Conduction electrons in β-beryllium monoxide was studied in PBEsol on HSE06 bands, where its μ_drift (300 K) equals 440 cm2/V·s, its weighted mobility (T = 300 K) equals 200 cm2/V·s, its diffusivity D (T = 300 K) equals 11 cm²/s, its momentum relaxation time at 300 K equals 150 fs, its acoustic-mode share of the electrical resistance to the nearest 5 per cent equals 30 and its m*_cond(300 K) equals 0.59 mₑ.
Within PBEsol on HSE06 bands+SOC, holes in chalcopyrite AgAlSe2 in I-42d (remark: Along at least one direction, the mobility isn't converged) is found to have a μ_drift (300 K) of 39 cm2/V·s, a weighted mobility (T = 300 K) of 64 cm2/V·s, a diffusivity D (T = 300 K) of 1.0 cm²/s, a momentum relaxation time at 300 K of 20 fs, a m*_cond(300 K) of 0.91 mₑ and a m*_DOS (all valleys, 300 K) of 1.4 mₑ.
Electrons in GaAl3As4 in P-43m was studied in PBEsol on HSE06 bands, where its μ_drift (300 K) equals 2000 cm2/V·s, its weighted mobility (T = 300 K) equals 130 cm2/V·s, its diffusivity D (T = 300 K) equals 52 cm²/s, its momentum relaxation time at 300 K equals 190 fs, its acoustic-mode share of the electrical resistance to the nearest 5 per cent equals 0.00 and its m*_cond(300 K) equals 0.17 mₑ.